Computed values

Formula & Symmetry & Method & Result \\
\hline
C9H11AlN2 & C2/m & r2SCAN+rVV10 & N 2p orbital occupancy per atom 3.4; nitrogen 2p band centre (filled states only, valence band top at zero) -5.31 eV; H 1s orbital occupancy per atom 0.7; hydrogen 1s band centre (filled states only, valence band top at zero) -5.76 eV; Al 3p orbital occupancy per atom 1.1; aluminum 3p band centre (filled states only, valence band top at zero) -4.25 eV \\
Nb2Fe5GeB2 & P4/mbm & r2SCAN & Ge 4p orbital occupancy per atom 3.0; germanium 4p band centre (filled states only, Fermi level at zero) -4.39 eV; B 2p orbital occupancy per atom 2.7; boron 2p band centre (filled states only, Fermi level at zero) -4.21 eV \\
sodium lithium thorium selenide (NaLi3Th2Se6) & C2/m & r2SCAN & Th 6d orbital occupancy per atom 2.3; Th 5f orbital occupancy per atom 0.6; thorium 5f band centre (filled states only, valence band top at zero) -1.29 eV; Se 4p orbital occupancy per atom 4.8; selenium 4p band centre (filled states only, valence band top at zero) -1.73 eV \\
MnRhAs2 & Pmc21 & r2SCAN & As 4p orbital occupancy per atom 3.6; arsenic 4p band centre (filled states only, Fermi level at zero) -4.31 eV \\
lanthanum palladium antimonide (LaPd6Sb4) & P-6m2 & r2SCAN & La 5d orbital occupancy per atom 2.3; lanthanum 5d band centre (filled states only, Fermi level at zero) -2.71 eV; La 4f orbital occupancy per atom 0.2; lanthanum 4f band centre (filled states only, Fermi level at zero) -2.08 eV; Pd 4d orbital occupancy per atom 9.4; palladium 4d band centre (filled states only, Fermi level at zero) -3.40 eV \\
calcium palladium nitride (Ca4PdN2) & Cmcm & r2SCAN & Pd 4d orbital occupancy per atom 9.8; palladium 4d band centre (filled states only, valence band top at zero) -2.23 eV; N 2p orbital occupancy per atom 4.8; nitrogen 2p band centre (filled states only, valence band top at zero) -1.02 eV \\
cerium yttrium actinium oxide (CeYAc2O6) & P2_1/c & r2SCAN+U & Ac 6d orbital occupancy per atom 1.1; actinium 6d band centre (filled states only, valence band top at zero) -4.78 eV; Ac 5f orbital occupancy per atom 0.4; actinium 5f band centre (filled states only, valence band top at zero) -4.26 eV; O 2p orbital occupancy per atom 4.8; oxygen 2p band centre (filled states only, valence band top at zero) -4.33 eV \\
calcium nickel platinum arsenide (Ca2Ni4PtAs3) & P-4m2 & r2SCAN & Ni 3d orbital occupancy per atom 8.9; nickel 3d band centre (filled states only, Fermi level at zero) -1.95 eV; Pt 5d orbital occupancy per atom 9.1; platinum 5d band centre (filled states only, Fermi level at zero) -3.39 eV; As 4s orbital occupancy per atom 1.7; arsenic 4s band centre (filled states only, Fermi level at zero) -11.96 eV \\
intermetallic Pd2Au8In & C2/m & r2SCAN & In 5p orbital occupancy per atom 2.4; indium 5p band centre (filled states only, Fermi level at zero) -4.55 eV \\
intermetallic HfZr2Pt9 & P4/mmm & r2SCAN & Hf 5d orbital occupancy per atom 2.9; hafnium 5d band centre (filled states only, Fermi level at zero) -4.82 eV; Zr 4d orbital occupancy per atom 2.9; zirconium 4d band centre (filled states only, Fermi level at zero) -4.69 eV; Pt 5d orbital occupancy per atom 8.9; platinum 5d band centre (filled states only, Fermi level at zero) -4.50 eV \\
intermetallic Mg2Pd4Sn3 & C2/m & r2SCAN & Pd 4d orbital occupancy per atom 9.5; palladium 4d band centre (filled states only, Fermi level at zero) -3.55 eV; Sn 5s orbital occupancy per atom 1.4; tin 5s band centre (filled states only, Fermi level at zero) -8.01 eV; Sn 5p orbital occupancy per atom 3.0; tin 5p band centre (filled states only, Fermi level at zero) -3.58 eV \\
Ni2VGa & Fm-3m & r2SCAN & Ga 4p orbital occupancy per atom 2.8; gallium 4p band centre (filled states only, Fermi level at zero) -4.02 eV \\
intermetallic TiV6Ga & Amm2 & r2SCAN & Ti 3d orbital occupancy per atom 3.0; titanium 3d band centre (filled states only, Fermi level at zero) -1.55 eV; V 3d orbital occupancy per atom 4.0; vanadium 3d band centre (filled states only, Fermi level at zero) -1.48 eV; Ga 4s orbital occupancy per atom 1.2; gallium 4s band centre (filled states only, Fermi level at zero) -7.18 eV \\
Pd4Au3In & I4/mmm & r2SCAN & Pd 4d orbital occupancy per atom 9.4; palladium 4d band centre (filled states only, Fermi level at zero) -2.40 eV; Au 5d orbital occupancy per atom 9.7; gold 5d band centre (filled states only, Fermi level at zero) -4.07 eV; In 5s orbital occupancy per atom 1.2; indium 5s band centre (filled states only, Fermi level at zero) -6.14 eV \\
HfNbGa2 & Amm2 & r2SCAN & Hf 5d orbital occupancy per atom 3.0; hafnium 5d band centre (filled states only, Fermi level at zero) -1.99 eV; Nb 4d orbital occupancy per atom 4.3; niobium 4d band centre (filled states only, Fermi level at zero) -1.73 eV; Ga 4s orbital occupancy per atom 1.0; gallium 4s band centre (filled states only, Fermi level at zero) -7.10 eV \\
C12H15ClO3 & P-1 & r2SCAN+rVV10 & Cl 3p orbital occupancy per atom 5.2; chlorine 3p band centre (filled states only, valence band top at zero) -2.27 eV \\
calcium lanthanum yttrium selenide (CaLa3Y2Se6) & C2/m & r2SCAN+rVV10 & La 5d orbital occupancy per atom 2.2; La 4f orbital occupancy per atom 0.2; lanthanum 4f band centre (filled states only, Fermi level at zero) -2.42 eV; Y 4d orbital occupancy per atom 2.1; Se 4p orbital occupancy per atom 4.6; selenium 4p band centre (filled states only, Fermi level at zero) -4.68 eV \\
YAsO3 & P2_1/m & r2SCAN & O 2p orbital occupancy per atom 4.9; oxygen 2p band centre (filled states only, valence band top at zero) -3.33 eV \\
rubidium protactinium selenide (Rb3PaSe8) & I-42m & r2SCAN+rVV10 & Rb 4p orbital occupancy per atom 6.0; rubidium 4p band centre (filled states only, valence band top at zero) -10.90 eV; Pa 6d orbital occupancy per atom 2.8; Pa 5f orbital occupancy per atom 1.7; protactinium 5f band centre (filled states only, valence band top at zero) -1.47 eV; Se 4p orbital occupancy per atom 4.4 \\
CoIr2Al3 & P4/mmm & r2SCAN & Co 3d orbital occupancy per atom 8.1; cobalt 3d band centre (filled states only, Fermi level at zero) -2.03 eV; Ir 5d orbital occupancy per atom 8.2; iridium 5d band centre (filled states only, Fermi level at zero) -3.82 eV; Al 3p orbital occupancy per atom 2.2; aluminum 3p band centre (filled states only, Fermi level at zero) -5.02 eV \\
C16H11N3PtS4 & P-1 & r2SCAN+rVV10 & H 1s orbital occupancy per atom 0.6; hydrogen 1s band centre (filled states only, valence band top at zero) -7.21 eV; S 3p orbital occupancy per atom 4.0; sulfur 3p band centre (filled states only, valence band top at zero) -3.96 eV \\
strontium gallium silicide (Sr2GaSi2) & C2/m & r2SCAN & Ga 4s orbital occupancy per atom 1.2; gallium 4s band centre (filled states only, Fermi level at zero) -7.12 eV; Ga 4p orbital occupancy per atom 2.7; gallium 4p band centre (filled states only, Fermi level at zero) -2.81 eV; Si 3p orbital occupancy per atom 3.4; silicon 3p band centre (filled states only, Fermi level at zero) -2.65 eV \\
C10H14Cl2F5N3Ti & C2/c & r2SCAN+rVV10 & C 2p orbital occupancy per atom 2.6; carbon 2p band centre (filled states only, valence band top at zero) -5.96 eV; Cl 3p orbital occupancy per atom 5.5; chlorine 3p band centre (filled states only, valence band top at zero) -2.72 eV; F 2p orbital occupancy per atom 5.1; fluorine 2p band centre (filled states only, valence band top at zero) -6.95 eV \\
intermetallic ScVPt6 & P4/mmm & r2SCAN & Sc 3d orbital occupancy per atom 1.8; scandium 3d band centre (filled states only, Fermi level at zero) -3.33 eV; V 3d orbital occupancy per atom 3.7; vanadium 3d band centre (filled states only, Fermi level at zero) -2.35 eV; Pt 5d orbital occupancy per atom 8.9; platinum 5d band centre (filled states only, Fermi level at zero) -3.68 eV \\
TlHfSe2F & P2_1/m & r2SCAN+rVV10 & Tl 6s orbital occupancy per atom 1.9; thallium 6s band centre (filled states only, valence band top at zero) -4.08 eV; Tl 6p orbital occupancy per atom 0.6; thallium 6p band centre (filled states only, valence band top at zero) -3.08 eV; Hf 5d orbital occupancy per atom 2.1; hafnium 5d band centre (filled states only, valence band top at zero) -3.07 eV \\
strontium iron ruthenium oxide (Sr2FeRuO6) & Fm-3m & r2SCAN+U & Fe 3d orbital occupancy per atom 5.6; iron 3d band centre (filled states only, valence band top at zero) -5.99 eV; Ru 4d orbital occupancy per atom 5.5; ruthenium 4d band centre (filled states only, valence band top at zero) -4.33 eV; O 2p orbital occupancy per atom 5.1; oxygen 2p band centre (filled states only, valence band top at zero) -2.90 eV \\
potassium cerium plutonium sulfide (K3Ce3PuS8) & R-3m & r2SCAN+rVV10 & K 3p orbital occupancy per atom 6.0; potassium 3p band centre (filled states only, Fermi level at zero) -13.99 eV; Ce 5d orbital occupancy per atom 1.8; Ce 4f orbital occupancy per atom 1.1; cerium 4f band centre (filled states only, Fermi level at zero) -0.60 eV; Pu 6d orbital occupancy per atom 2.1 \\
intermetallic Sr2Pt3Al9 & Cmcm & r2SCAN & Pt 5d orbital occupancy per atom 9.0; platinum 5d band centre (filled states only, Fermi level at zero) -4.40 eV; Al 3p orbital occupancy per atom 2.3; aluminum 3p band centre (filled states only, Fermi level at zero) -3.54 eV \\
C12H8CdN4O2 & P2_1/c & r2SCAN+rVV10 & N 2p orbital occupancy per atom 3.5; nitrogen 2p band centre (filled states only, valence band top at zero) -4.62 eV; H 1s orbital occupancy per atom 0.7; hydrogen 1s band centre (filled states only, valence band top at zero) -6.75 eV \\
WTe4Cl & P-1 & r2SCAN+rVV10 & Cl 3p orbital occupancy per atom 5.5; chlorine 3p band centre (filled states only, valence band top at zero) -2.84 eV \\
ScMgRuCu & F-43m & r2SCAN & Sc 3d orbital occupancy per atom 1.9; scandium 3d band centre (filled states only, Fermi level at zero) -2.11 eV; Ru 4d orbital occupancy per atom 7.9; ruthenium 4d band centre (filled states only, Fermi level at zero) -1.70 eV; Cu 3d orbital occupancy per atom 9.7; copper 3d band centre (filled states only, Fermi level at zero) -3.37 eV \\
cesium rubidium molybdenum fluoride (CsRb2MoF6) & P2_1/c & r2SCAN+U & Cs 5p orbital occupancy per atom 5.9; cesium 5p band centre (filled states only, valence band top at zero) -7.65 eV; Rb 4p orbital occupancy per atom 6.0; rubidium 4p band centre (filled states only, valence band top at zero) -10.03 eV; Mo 4d orbital occupancy per atom 3.9; molybdenum 4d band centre (filled states only, valence band top at zero) -2.34 eV \\